Simulation summary

We ran HSE12s on La₃SnO (space group Pm3̄m, no. 221) and found that its unit-cell volume (Z = 1) is 129.0 Å³ and its volume per atom is 25.79 Å³.